Computed values

Calculations on Sn4CuIr (space group I4/mcm) with DFT-r2SCAN yield an average QTAIM atomic volume of Ir of 21.8 Å³, an average QTAIM atomic volume of Cu of 14.2 Å³ and an average QTAIM atomic volume of Sn of 21.6 Å³.

With DFT-r2SCAN, we obtain for HfSc5As6 (space group C2/m) a shear elastic modulus of 67.2 GPa, a Young's modulus of 164 GPa, a ν of 0.22, a ρ_calc of 5.81 g/cc, a bulk modulus of elasticity of 98.6 GPa and a universal anisotropy index A^U of 0.40.